With DFT (r2SCAN), we obtain for a cubic Ga2Ni6Pr3(110) slab (Im-3m) a r²SCAN adsorption energy of O of -2.79 eV, a r²SCAN adsorption energy of C of 1.12 eV and a r2SCAN-calculated ΔΔE_ads(C − O) of 3.92 eV.